Computed values

With the RPA on the bulk modulus (on r2SCAN's orbitals), we obtain for yttrium gold oxide (Y4Au2O) (I4/mmm, #139) a bulk modulus by the RPA of 90.2 GPa.